PBEsol run on ErNiAs in F-43m, #216 finished: unit cell volume = 214.3 Å³, number of atoms in the cell = 12
r2SCAN run on Y2CuAl3 in P63/mmc, #194 finished: unit cell volume (12 atoms) = 230.6 Å³
PBEsol run on Zn2GeSiN4 in P21, #4 finished: volume of the unit cell (16 atoms) = 172.6 Å³
HSE06+D3 run on (NH4)7Li(NH3)(IO4)8 in P1, #1 finished: unit cell volume = 904.0 Å³, number of atoms in the cell = 80
PBEsol run on Mg2Pt in I4/mcm, #140 finished: unit cell volume = 223.8 Å³, number of atoms in the cell = 12
r2SCAN run on Zn5Se4S in P3m1, #156 finished: unit cell volume = 442.2 Å³, number of formula units Z = 2, volume per atom = 22.11 Å³
PBE run on zircon-type ScAsO4 in I41/amd finished: volume of the conventional unit cell (Z = 4) = 287.4 Å³, volume per atom = 11.98 Å³
PBEsol run on Ta5C6 in Cmmm, #65 (remark: doubtful: the cells may differ in a second way, such as a distortion that only some of them made, so their differences needn't come from the stated change) finished: volume of the unit cell = 254.3 Å³, number of atoms in the cell = 22
HSE06 run on La2InO2 in I4/mmm, #139 finished: unit cell volume (Z = 2) = 247.4 Å³
r2SCAN run on Sr2Sc7Hf2In3C3O2 in Pmm2, #25 finished: cell volume V = 368.2 Å³, number of formula units Z = 1
r2SCAN run on Cd3BeS2Se2 in Cmm2 finished: cell volume (16 atoms) = 380.0 Å³
PET-OMat-S (machine-learned potential) run on V2Ni5Pd5 in Pmmm, #47 finished: unit cell volume (12 atoms) = 156.4 Å³
r2SCAN+rVV10 run on InC2 in Immm, #71 finished: unit cell volume (12 atoms) = 202.1 Å³, volume per atom = 16.84 Å³
PBEsol run on SnGe3S2Se2 in R3m finished: cell volume (hexagonal axes) = 520.5 Å³, number of formula units Z = 3
r2SCAN run on Na3Co2O4 in C2/c, #15 finished: unit cell volume = 436.0 Å³, number of formula units Z = 4
r2SCAN run on Au3In2Sb2 in P-1 finished: unit-cell volume (7 atoms) = 168.4 Å³
r2SCAN run on Co2FeSi in F-43m, #216 finished: unit-cell volume = 173.9 Å³, number of formula units Z = 4
r2SCAN run on LaCuSi2 in R-3m, #166 finished: unit cell volume (hexagonal axes) = 227.3 Å³, number of formula units Z = 3, volume per atom = 18.94 Å³
vdW-DF-cx run on wurtzite AlN in P63mc finished: unit cell volume (Z = 2) = 42.43 Å³
HSE06 run on La2InGaO6 in R-3 finished: volume of the unit cell (hexagonal axes) = 385.8 Å³, number of atoms in the cell = 30
SevenNet-l3i5 (machine-learned potential) run on Mg2CrMoO8 in Amm2, #38 finished: unit cell volume = 319.5 Å³, number of atoms in the cell = 24
HSE06 run on Cd2SPo in I-42d, #122 finished: cell volume V (16 atoms) = 500.8 Å³
r2SCAN run on Fe5Al3 in Im-3m, #229 finished: conventional cell volume = 199.7 Å³, number of formula units Z = 2
PET-OMAD-S (machine-learned potential) run on Ag2PbSSe2 in Cmc21 finished: unit cell volume = 642.4 Å³, number of atoms in the cell = 24
SevenNet-l3i5 (machine-learned potential) run on RbNi4In6 in P-6m2, #187 finished: unit cell volume (11 atoms) = 222.0 Å³, volume per atom = 20.18 Å³
r2SCAN run on Lu2Mg17 in R-3m, #166 finished: unit cell volume (hexagonal axes, Z = 3) = 1345 Å³
CAM-B3LYP run on AgHg2ScSe4 in I-42m, #121 finished: unit cell volume (Z = 2) = 464.1 Å³
r2SCAN run on SnGe7 in P63mc, #186 finished: volume of the unit cell = 389.0 Å³, number of formula units Z = 2
r2SCAN+D3(BJ) run on ZrTi3P2Se4 in Pm, #6 finished: cell volume V (10 atoms) = 197.8 Å³, volume per atom = 19.78 Å³
r2SCAN run on MgZrCd in P4/nmm, #129 finished: unit cell volume (6 atoms) = 130.1 Å³
r2SCAN run on Mo6RuAl in Pm-3, #200 finished: conventional cell volume = 121.8 Å³, number of atoms in the cell = 8
PET-OMat-S (machine-learned potential) run on CdBe2S2Se in Imm2 finished: unit cell volume (Z = 2) = 222.5 Å³